Calculated properties

When I4/mmm In(101) on P-3m1 AgScSe2(10-10) is calculated with r2SCAN+rVV10 (remark: this method failed a lab check: work of separation), the ideal work of separation is 0.665 J m-2.
We ran r2SCAN+rVV10 on AlCdCl4 (#2) and found that its single-crystal elastic constant C45 is -0.1 GPa, its single-crystal elastic constant C46 is 1.5 GPa and its single-crystal elastic constant C56 is 0.2 GPa.
We ran r2SCAN+rVV10 with HSE06 band edges on V on Zn's site in Ba2ZnBi2 (Ibam) and found that its (+/0) defect level above the top of the valence band is 0.28 eV and its (+/0) defect level below the bottom of the conduction band is 0.27 eV.
We ran HSE06 on hulsite (BFe3O5) and found that its computed smallest direct band-gap energy E_g,dir is 1.07 eV.
We ran PBEsol on AgAuIn2Zn2 (#156) (keeping the AuAgCu2In2 lattice) and found that its density of states N(E) averaged over approximately E_F ± 0.2 eV is 0.320 states/eV per atom.
When SrVO3 (I4/mcm) is calculated with r2SCAN+U, the bulk modulus (K) is 176 GPa.
We ran r2SCAN+rVV10 on LiBa2Sr2BiTe3 (P63/mmc) and found that its density is 5.20 g/cm³, its E_hull (compound itself excluded from the hull) is 10 meV atom⁻¹ and its cohesive energy (E_coh) is 3.93 eV/atom.
We ran HISS on Au8InSn2 (#12) and found that its computed energy gap is 0.00 eV.